Simulation summary

With r2SCAN+rVV10, we obtain for AuSbSe in Pmn21 a mean interband ε2 from 800 to 2500 nm of 16.

With r2SCAN+rVV10, we obtain for monoclinic Cl8KOsTl2 in P2/m a sizes of spin moments (with spin-orbit coupling, Os) of 1.26 μB.

Calculations on orthorhombic GaLiSSe in I2_12_12_1 with DFT-PBEsol yield a bulk modulus of 43 GPa.

Calculations on trigonal AsCaMg2P in P3m1 with DFT-r2SCAN yield an energy above hull of 4 meV/atom, a cohesive energy of 3.49 eV/atom and a density of 2.88 g/cm³.